Calculated properties

orthorhombic perovskite-type LaScO3(010)/Rh(111) interface by r²SCAN+rVV10 with HSE06 band edges → Schottky barrier Φ_n 3.49 eV
ML WS2 channel with an amorphous LaYO3 dielectric by r²SCAN with hybrid band edges (remark: a learned potential made the glass; this method failed its lab check) → conduction band step from the semiconductor to the insulator 3.255 eV, valence band step from the insulator to the semiconductor 0.04 eV
NbIr on Ge(001) by r²SCAN with HSE06 band edges (remark: this method failed its lab check) → Schottky barrier Φ_n 0.46 eV, Schottky barrier Φ_p 0.19 eV
W2B(001) deposited on orthorhombic CaSnO3(010) by r²SCAN+rVV10 with HSE06 band edges (remark: this method failed a lab check: a barrier's change between two metals on one substrate) → Schottky barrier Φ_n 0.193 eV, Schottky barrier Φ_p 4.01 eV
Mo3B2(110) deposited on t-HfO2(100), coincidence cell 2 by r²SCAN+rVV10 with HSE06 band edges (remark: this method failed a lab check: a barrier's change between two metals on one substrate) → Schottky barrier Φ_n 2.22 eV, Schottky barrier Φ_p 4.09 eV
ML SnS/ZrN(100) interface by r²SCAN+rVV10 with HSE06 band edges (remark: this method failed a lab check: a barrier's change between two contacts, against spectra) → Schottky barrier Φ_n 0.186 eV, Schottky barrier Φ_p 1.952 eV
Lu/BAs(001) by r²SCAN with HSE06 band edges (remark: this method failed a lab check: a barrier's change between two contacts on one III–V crystal; this method failed a lab check: a barrier's change between two nitrides or other such compounds on Si or Ge) → Schottky barrier Φ_n 0.94 eV, Schottky barrier Φ_p 0.82 eV
NbH2/3C-SiC(001) by r²SCAN with HSE06 band edges (remark: this method failed its lab check) → Schottky barrier Φ_n 0.87 eV, Schottky barrier Φ_p 1.35 eV